{"formula": "BiLa6Pt4", "sg": "Cmcm", "xc": "r²SCAN", "formation energy [eV/atom]": -1.16}
{"formula": "Bi2GeSe4", "sg": "R3m", "case": "electrons", "xc": "HSE06 + spin-orbit coupling", "highest power factor over relaxation time (with a coefficient of at least 100 microvolt per K, 300 K) [×10¹⁰ W/(m K² s)]": 4.6, "highest power factor over relaxation time (with a coefficient of at least 100 microvolt per K, 900 K) [×10¹⁰ W/(m K² s)]": 30}
{"formula": "Fe3V", "sg": "Pm-3m", "case": "under uniaxial strain of +1% in the [111] direction", "xc": "GGA-PBEsol", "remark": "doubtful", "volume [Å³/atom]": 10.8}
{"formula": "C34H28S2", "sg": "P-1", "xc": "r²SCAN+rVV10", "electrons per atom (filled shells, C 2p)": 3.1, "band centre from the valence band top (filled shells, C 2p) [eV]": -5.85, "electrons per atom (filled shells, H 1s)": 0.7, "band centre from the valence band top (filled shells, H 1s) [eV]": -5.94, "electrons per atom (filled shells, S 3p)": 3.9, "band centre from the valence band top (filled shells, S 3p) [eV]": -4.44}